Computed values

YPSe2S2 (P-1)
functional: r2SCAN + spin-orbit coupling
electrical conductivity per relaxation time σ/τ of the undoped material in its most conductive direction at 900 K: 0.00044 ×10¹⁸ per Ω m s
electrical conductivity divided by relaxation time (undoped, second-best conducting axis, 900 K): 0.00021 ×10¹⁸ per Ω m s
σ/τ (no doping, third principal direction, T = 900 K): 8.6e-05 ×10¹⁸ per Ω m s

P63/mcm Hf5Si3(10-10) on Cmcm Gd3NbO7(100)
functional: r2SCAN+rVV10
remark: this method failed a lab check: work of separation
W_sep: 2.23 J m⁻²

RbPbSbBr6 (P312)
functional: r2SCAN shifted to the HSE06 gap + spin-orbit coupling
refractive index extrapolated to infinite wavelength: 2.08
high-frequency dielectric constant: 4.32
refractive index at 589 nm: 2.21
long-wavelength birefringence: 0.027
birefringence Δn at 589 nm: 0.041
Abbe number (ν_d): 9.7

Cu2NiIrO6 (P1), 193Ir Mössbauer resonance
functional: r²SCAN
isomer shift (IS) at the Ir site relative to Ir metal: 0.20 mm/s

Sc3Rh4Ge (P4/mmm)
functional: r²SCAN
intensity reflection coefficient at 450 nm: 39 %
intensity reflection coefficient at 550 nm: 40 %
intensity reflection coefficient at 633 nm: 47 %
intensity reflection coefficient at 650 nm: 49 %

CuTi2O5 (C2/c), (100) surface, ending in O over Ti, from the bulk band edges
functional: r²SCAN
surface ionization potential: 6.13 eV

NaAg3TiS4 (P-43m)
functional: GGA-PBEsol
remark: without LO-TO splitting
highest Γ-point phonon frequency: 389 1/cm

LaMgAlSiN4 (P31)
functional: an estimate of Ce³⁺'s light (r2SCAN+U ΔSCF and a learned potential's force constants, scaled to measurement)
estimated Ce³⁺ 5d–4f photoluminescence (PL) energy: 2.01 eV